Q: What does PBEsol give for rhombohedral Na₃MnH₆ in R3̄ (biaxial ε_∥ = -2.4%, (112̄0) plane)?
A: The lowest optical-branch frequency at the BZ center (negative for an imaginary mode) is 92.15 1/cm.

Q: What does rVV10 give for monoclinic Bi₂Sb₂SSeTe₄ in Cm (uniaxial strain ε = -1% along [001])?
A: The lowest optical-branch frequency at the BZ center (negative for an imaginary mode) is 31.34 1/cm.

Task: estimate the HSE12s result for Mo2CrTaN4 in P-3m1.
Answer: lowest optical-branch frequency at the BZ center (negative for an imaginary mode) 127.8 1/cm

Task: estimate the PET-MAD-S 1.6 (machine-learned potential) result for tetragonal ZrGa₂In in P4/mmm.
Answer: lowest optical-branch frequency at the BZ center (negative for an imaginary mode) 107.0 1/cm

Task: estimate the GFN1-xTB (tight binding) result for trigonal Ti₃SO₅ in P31m.
Answer: lowest optical-branch frequency at the BZ center (negative for an imaginary mode) -158.1 1/cm

Task: estimate the r2SCAN+D3(BJ) result for laitakarite (Bi₄Se₃) in R3̄m (uniaxial strain ε = -1.5% along [11̄00]).
Answer: lowest optical-branch frequency at the BZ center (negative for an imaginary mode) 23.06 1/cm

Task: estimate the SevenNet-l3i5 (machine-learned potential) result for rhombohedral Pd₂Ag₃ in R3̄m.
Answer: lowest optical-branch frequency at the BZ center (negative for an imaginary mode) 45.51 1/cm

Task: estimate the PBEsol result for YCu3B2 in P6/mmm.
Answer: lowest optical-branch frequency at the BZ center (negative for an imaginary mode) 145.6 1/cm

Q: What does HSE06 give for orthorhombic Zn₂Cd₃SSe₄ in Imm2 ((001) in-plane biaxial strain of +1.5%, no out-of-plane cell relaxation)?
A: The lowest optical-branch frequency at the BZ center (negative for an imaginary mode) is 41.91 1/cm.

Q: What does LDA give for MoNiCu2 in P4mm?
A: The lowest optical-branch frequency at the BZ center (negative for an imaginary mode) is 149.8 1/cm.

Task: estimate the r2SCAN result for monoclinic ordered MgS₀.₆Se₀.₄ in Cm ((001) in-plane biaxial strain of +2.4%, no out-of-plane cell relaxation).
Answer: lowest optical-branch frequency at the BZ center (negative for an imaginary mode) 75.39 1/cm, mean electronic dielectric constant ε_∞ 3.959 and static refractive index n(0) averaged over directions 1.990

Task: estimate the r2SCAN result for cubic CuGa₇ in Fm3̄m (with the lattice vectors of AgGa₇).
Answer: lowest optical-branch frequency at the BZ center (negative for an imaginary mode) -47.34 1/cm